Calculated properties

* SbSeCl (space group C2/m): rVV10 conventional cell volume 337.4 Å³, number of atoms in the cell 12
* ZnTe₂O₆ (space group Pbcn): DFT-HSE06 conventional cell volume (36 atoms) 503.6 Å³
* Mg2NiO3 (space group P63/mmc): r²SCAN+U conventional cell volume (24 atoms) 222.5 Å³, volume per atom 9.270 Å³
* GaNiIrLi (space group F4̄3m): DFT-HSE06 conventional cell volume 193.9 Å³, number of atoms in the cell 16, volume per atom 12.12 Å³
* Mg₂SSe (space group P4̄m2): DFT-PBEsol conventional cell volume (4 atoms) 97.08 Å³
* WPdNi6 (space group P4/mmm): HSEsol conventional cell volume 90.06 Å³, number of formula units Z 1, volume per atom 11.26 Å³
* Ga₃AlP₃As (space group R3m): DFT-PBEsol conventional cell volume (hexagonal axes) 498.9 Å³, number of formula units Z 3
* La₂Se₂S (space group R3̄m): HSE06+D3(BJ) conventional cell volume (hexagonal axes, Z = 3) 449.0 Å³
* IrCuBaAs₂ (space group I4̄m2): DFT (LDA) conventional cell volume 203.2 Å³, number of atoms in the cell 10, volume per atom 20.32 Å³
* Nb2SiGeSe2 (space group P-4m2): r²SCAN+D3(BJ) conventional cell volume 111.5 Å³, number of atoms in the cell 6
* CoGe4O10 (space group P42/mnm): r²SCAN+U conventional cell volume 275.4 Å³, number of atoms in the cell 30, volume per atom 9.180 Å³
* CuNi12O6(OH)10F4 (space group C2/m): r²SCAN+U conventional cell volume 739.6 Å³, number of atoms in the cell 86, volume per atom 8.600 Å³
* Ga₂AsCl (space group Pmn2₁): rev-vdW-DF2 conventional cell volume 176.5 Å³, number of formula units Z 2
* SnCoPa (space group F4̄3m): DFT-r2SCAN conventional cell volume (Z = 4) 255.5 Å³, volume per atom 21.29 Å³
* Pt₅Sc (space group P6/mmm): MACE-MPA-0 (machine-learned potential) conventional cell volume (6 atoms) 107.4 Å³
* Mo₂WS₂Se₄ (space group Cm): rev-vdW-DF2 conventional cell volume 354.5 Å³, number of formula units Z 2